First-principles data

According to r²SCAN, HfTi3 in Cmcm (remark: metallic, and in good metals electrons carry most of the heat) has a Wiedemann–Franz electronic thermal conductivity at 300 K of 14 W/m-K, a Pugh's ratio B/G of 2.13, a longitudinal elastic wave velocity (v$_l$) of 5.07 km s⁻¹, a transverse speed of sound of 2.72 km s⁻¹, an average elastic wave velocity v$_m$ of 3.04 km s⁻¹, a characteristic Debye temperature Θ of 341 K and a theoretical minimum κ$_L$ of 0.83 W/m-K.

At the r²SCAN level, BaN$_2$ in C2/c, #15 (remark: metallic, and in good metals electrons carry most of the heat) shows a Wiedemann–Franz electronic thermal conductivity at 300 K of 50 W/m-K, a Pugh's ratio B/G of 1.91, a longitudinal elastic wave velocity (v$_l$) of 4.40 km s⁻¹, a transverse speed of sound of 2.44 km s⁻¹, an average elastic wave velocity v$_m$ of 2.72 km s⁻¹, a characteristic Debye temperature Θ of 306 K and a theoretical minimum κ$_L$ of 0.74 W/m-K.

According to r²SCAN, BaPt$_3$Si in P4mm, #99 (remark: metallic, and in good metals electrons carry most of the heat) has a Wiedemann–Franz electronic thermal conductivity at 300 K of 52 W/m-K, a Pugh's ratio B/G of 2.63, a longitudinal elastic wave velocity (v$_l$) of 3.88 km s⁻¹, a transverse speed of sound of 1.95 km s⁻¹, an average elastic wave velocity v$_m$ of 2.19 km s⁻¹, a characteristic Debye temperature Θ of 241 K and a theoretical minimum κ$_L$ of 0.59 W/m-K.

At the r²SCAN level, Hf$_2$Zr$_2$Al$_3$ in P6/mmm, #191 (remark: metallic, and in good metals electrons carry most of the heat) shows a Wiedemann–Franz electronic thermal conductivity at 300 K of 29 W/m-K, a Pugh's ratio B/G of 1.31, a longitudinal elastic wave velocity (v$_l$) of 5.56 km s⁻¹, a transverse speed of sound of 3.42 km s⁻¹, an average elastic wave velocity v$_m$ of 3.78 km s⁻¹, a characteristic Debye temperature Θ of 419 K and a theoretical minimum κ$_L$ of 0.96 W/m-K.